| Formula | Space group | System | Theory | Remark | Result | experiment |
|---|---|---|---|---|---|---|
| VNi12Si3 | No. 123 | - | DFT-r2SCAN | - | V-3d N(EF) per eV per V atom 0.85; Ni-3d N(EF) per eV per Ni atom 0.27; Si-3p N(EF) per eV per Si atom 0.17 | - |
| YScSe3 | No. 146 | - | r2SCAN+rVV10 | - | hole effective mass in the ab plane 1.0 m_e; m*h,∥c 0.38 m_e | - |
| Na2VOF5 | No. 1 | - | DFT-r2SCAN | - | energy offset between the first and second valence bands 0.08 eV | - |
| K2Mn3Cl8 | C2/m | - | r2SCAN+U+rVV10 | - | mean vibrational wavenumber of the K sublattice 118 cm⁻¹; mean vibrational wavenumber of the Mn sublattice 148 cm⁻¹; mean vibrational wavenumber of the Cl sublattice 159 cm⁻¹ | - |
| LiTlS2 | No. 122 | - | DFT-r2SCAN | - | energy above hull (E_hull) 0.0 meV/atom; energy of cohesion 3.15 eV atom⁻¹; crystal density 4.81 g/cm^3; DFT+SOC formation energy -0.756 eV atom⁻¹ | - |
| Sr2NiPd | No. 160 | - | r2SCAN+rVV10 | - | V/N 30.6 Å^3/atom | - |
| TlCr3V2S8 | No. 8 | - | DFT-r2SCAN | - | electron effective mass me* at 5° from a 13 m_e; electron effective mass along b 13 m_e | - |
| InSiTe3(0001) on Bi2Se3(0001) | - | - | r2SCAN+rVV10 | - | work of separation W_sep 0.29 J m⁻²; shortest interfacial contact distance 3.82 Å; interface dipole barrier -0.11 eV | - |
| amorphous NiZrSi alloy (atomic ratio Ni:Zr:Si = 58:35:7) | - | - | DFT-r2SCAN | a learned potential made the glass; this method failed its lab check | κ_total(600 K) 9.07 W/(m·K) | - |
| TaMoGa | No. 107 | - | DFT-r2SCAN | - | principal EFG component Vzz at the Ta site -13.4 ×10²¹ V/m²; EFG asymmetry parameter η at the Ta site 0.00; magnitude of the Ta quadrupole coupling constant 1025 MHz; Ta NQR frequency ν_NQR (highest line) 220 MHz; principal EFG component Vzz at the Mo site -9.11 ×10²¹ V/m²; EFG asymmetry parameter η at the Mo site 0.00 | - |
| Ti3Al(10-10) on rock-salt NbN(100) | - | - | r2SCAN+rVV10 | - | work of separation W_sep 3.11 J m⁻²; shortest interfacial contact distance 2.01 Å; contact potential difference 0.483 eV | - |
| ZrRhPdAu | No. 47 | +0.8% [010] uniaxial strain | DFT-HSE06 | - | minimum optical phonon frequency ω_min at the Γ point (imaginary modes negative) 110.7 cm⁻¹ | - |
| TaNbO2N2 | No. 12 | 600 K | DFT-r2SCAN | - | κ_lat 4.2 W/(m·K); phonon thermal conductivity of the isotopically pure crystal 4.2 W/(m·K); lattice thermal conductivity of a polycrystal with 100 nm grains 3.3 W/(m·K); thermal diffusivity of the lattice 1.5 mm²/s; constant-volume heat capacity 2.80 MJ/(m³ K); mode-heat-capacity-weighted average anharmonic linewidth as a percentage of frequency 5.1 | - |
| BaSI | No. 12 | - | r2SCAN+rVV10 | - | principal EFG component Vzz at the Ba site 8.94 ×10²¹ V/m²; EFG asymmetry parameter η at the Ba site 0.31; magnitude of the Ba quadrupole coupling constant 51.0 MHz; Ba NQR frequency ν_NQR (highest line) 25.9 MHz; principal EFG component Vzz at the S site 28.1 ×10²¹ V/m²; EFG asymmetry parameter η at the S site 0.11 | - |
| Nb5Si3 | Fmmm | W substituting for Nb (4-fold site), 1 in 20 | DFT-PBEsol | - | average DOS within approximately ±0.4 eV of the Fermi level 0.463 states/eV per atom | - |
| FePdNi | No. 187 | - | DFT-PBEsol | - | ΔE relative to C2/m 59.66 meV/atom; polycrystalline Poisson's ratio ν (Hill average) 0.323; longitudinal sound velocity vl (polycrystalline) 5.601 km s⁻¹; shear sound speed (polycrystalline) 2.866 km s⁻¹; Debye temperature from elastic constants 413.7 K | - |
| HfRuTiSi2 | No. 119 | - | MACE-MPA-0 (machine-learned potential) | - | K0 169 GPa | - |
| Cu3Al | No. 59 | - | DFT-r2SCAN | - | net magnetic moment μ 0.00 μB per atom | - |
| zinc germanium phosphide | No. 115 | 600 K | DFT-r2SCAN | - | cubic anharmonic force as a percentage of the harmonic force at classical thermal displacements 22; percent of heat-carrying phonon scattering due to four-phonon processes 21; Wigner coherence term as a percentage of total κL 0.00 | - |
| Ba2La4CuPtO10 | No. 65 | - | DFT-r2SCAN | - | ∂Eg/∂p 2.8 meV/GPa; calculated band gap volume deformation potential -0.35 eV; calculated logarithmic volume derivative of the minimum direct bandgap -2.79 eV; volume dependence of the magnetic moment, ∂ln m/∂ln V 0.10; incompressibility K 124 GPa | - |
| Mg2Cd3O5 | No. 44 | - | MS-PBEl | - | V/N 14.8 Å^3/atom | - |
| NiB(010) on InSe(0001) [P-6m2] | - | - | r2SCAN+rVV10 | - | shortest interfacial contact distance 2.54 Å; interface dipole barrier 0.57 eV | - |
| Li4FeNbO6 | No. 5 | - | r2SCAN+U | - | V/N 9.2 Å^3/atom | - |
| VWPt2 | No. 65 | - | DFT-r2SCAN | - | maximum spin moment within an atomic sphere 1.26 μ_B | - |
| Pd8SiTe2 | No. 12 | - | DFT-r2SCAN | - | product of resistivity and electron mean free path along the least favourable axis 30.4 ×10⁻¹⁶ Ω m² | - |
| A15 Mo3Si | Pm-3n | - | DFT-r2SCAN | - | crystal density 9.00 g/cm^3; E_hull (compound itself excluded from the hull) -63 meV/atom; energy of cohesion 5.72 eV atom⁻¹; electronic DOS g(EF) 0.44 per eV per atom | density = 8.97 g/cm³ (cubic, theoretical density) |
| Tl2AgCo3F12 | No. 166 | - | r2SCAN+U | - | net magnetic moment μ 0.22 μB per atom | - |
| Na2TiSi4O11·2H2O | P4212 | - | r2SCAN shifted to the HSE06 gap | - | long-wavelength refractive index 1.55; electronic contribution to the dielectric constant 2.40; n at 589 nm 1.56; Δn (long-wavelength limit) 0.025; birefringence Δn at 589 nm 0.027; constringence 56 | - |
| Cu2SiTe3 | No. 9 | temperature: 900, bands: hse06, carriers: holes, doping: 19 | perturbation theory (r2SCAN) | - | ε∞ (AMSET input) 14.6 | - |
| NbPt6Al | P4/mmm | - | DFT-r2SCAN | - | lightness (L*) 81; CIE a* 0.00; b* value -3; CIE 1976 a,b chroma 3 | - |
| CrFeB2 | No. 26 | double counting: fixed, bands: r2scan, kelvin: 600 | r2SCAN+DMFT at 600 K with a fixed double counting | - | relative DMFT spectral weight of the magnetic ions at the poorer gap edge (taken as 0 for no gap or a gap set by a wide band) 0.00 % | - |
| cesium manganese iodide | No. 194 | (10-11)-oriented surface, top layer half a layer of I, then CsI, from the bulk band edges | r2SCAN+U+rVV10 | - | surface IP 6.03 eV | - |